Calculated properties

potassium bismuth tungstate in C2/c, monoclinic / DFT-r2SCAN / mean Bader basin volume (K) 19.3 Å³ / mean Bader basin volume (Bi) 16.5 Å³ / mean Bader basin volume (W) 9.2 Å³ / mean Bader basin volume (O) 13.9 Å³